Within PBEsol, Ag3Ga2AlS6 [I-4] is found to have a unit-cell volume (48 atoms) of 1000 Å³.
Rh2Au [P-3m1] was studied in LDA, where its unit cell volume (3 atoms) equals 43.52 Å³ and its volume per atom equals 14.51 Å³.
Hf6CuTe2 [P-62m] was studied in r²SCAN, where its unit cell volume equals 185.8 Å³ and its number of formula units Z equals 1.
M'-yttrium tantalate [P2/c] was studied in PET-MAD-S 1.6 (machine-learned potential), where its volume of the conventional unit cell equals 147.0 Å³ and its number of atoms in the cell equals 12.
SrGa6 [P4/mmm] was studied in r²SCAN, where its cell volume (7 atoms) equals 145.9 Å³ and its volume per atom equals 20.85 Å³.
gadolinium oxide [P-4m2] was studied in rigid-ion Morse (force field), where its cell volume equals 88.31 Å³ and its number of atoms in the cell equals 5.
α-beryllium bromide was studied in r2SCAN+rVV10, where its unit cell volume equals 314.0 Å³ and its number of atoms in the cell equals 12.
Within r²SCAN, aluminum arsenate [C2221] is found to have a unit cell volume of 364.1 Å³ and a number of atoms in the cell of 24.